DFT results

[r²SCAN] Co6Sn5Al in Cmmm, No. 65, (010)-plane biaxial strain: +2.4%: longest distance from Co to its first shell of neighbours = 3.273 Å, strain normal to the (010) plane = -2.782 %